First-principles data

Crystal; Symmetry; Functional; Result
CdTaNO2; No. 99; PBEsol; volume of the unit cell (Z = 1) 64.74 Å³
Nb3Al2N; No. 213; r2SCAN; "conventional cell volume 348.2 Å³; number of atoms in the cell 24"
ZnGa2Se4 (zinc gallium selenide); No. 111; r2SCAN; "cell volume V 168.0 Å³; number of formula units Z 1"
HfCrN2; No. 187; SevenNet-l3i5 (machine-learned potential); "volume of the conventional unit cell 41.85 Å³; number of formula units Z 1"
BaSn2O5; No. 65; r2SCAN; volume of the conventional unit cell (Z = 2) 218.7 Å³
CaMgSi (calcium magnesium silicide); No. 194; r2SCAN; "unit cell volume 137.6 Å³; number of formula units Z 2; volume per atom 22.93 Å³"
HfNbGaC; No. 186; r2SCAN; "cell volume V 121.8 Å³; number of formula units Z 2"
Ba3Au2In9; No. 71; r2SCAN; unit cell volume (28 atoms) 789.6 Å³
NiSBr; No. 59; rev-vdW-DF2; "cell volume 119.6 Å³; number of atoms in the cell 6"
Al2BiSbO8; No. 71; MACE-MPA-0 (machine-learned potential); "unit cell volume 267.4 Å³; number of formula units Z 2"
Bi4Ti9O18; No. 2; r2SCAN; "cell volume V 960.4 Å³; number of atoms in the cell 62"
Zr2GeSiO8; No. 6; PBE; "volume of the unit cell 131.7 Å³; number of atoms in the cell 12"
Ag2ZnAsSeS3; P1; PET-OMAD-S (machine-learned potential); "unit-cell volume 178.2 Å³; number of atoms in the cell 8"
MgSn2Se2Te; No. 42; PET-OMat-S (machine-learned potential); unit-cell volume (24 atoms) 662.5 Å³
CsCuMoSe4; No. 82; r²SCAN+rVV10; cell volume V (14 atoms) 398.2 Å³
TiNbN2; No. 166; PW91; "cell volume V (hexagonal axes, Z = 3) 123.3 Å³; volume per atom 10.28 Å³"
BN9; No. 146; r²SCAN+D4; unit cell volume (hexagonal axes, Z = 3) 492.0 Å³
SnSiO4; I41/a; r2SCAN; "unit-cell volume 233.7 Å³; number of formula units Z 4"
Ta2WAl; P4/mmm; MACE-MPA-0 (machine-learned potential); volume of the conventional unit cell (Z = 1) 66.64 Å³
HfLi; No. 129; r²SCAN+SOC; unit cell volume (4 atoms) 84.82 Å³
Ag3Pd3InSb; No. 44; PET-OMAD-S (machine-learned potential); "unit cell volume 271.6 Å³; number of atoms in the cell 16; volume per atom 16.97 Å³"
Sc2Zr2Ag; I4/mmm; PBEsol; unit cell volume (10 atoms) 212.0 Å³
Sc6NiTe2; P-62m; r²SCAN+rVV10; "volume of the conventional unit cell (9 atoms) 192.8 Å³; volume per atom 21.42 Å³"
Zr4CoPd; No. 124; PET-OMat-S (machine-learned potential); "unit cell volume 232.7 Å³; number of formula units Z 2; volume per atom 19.40 Å³"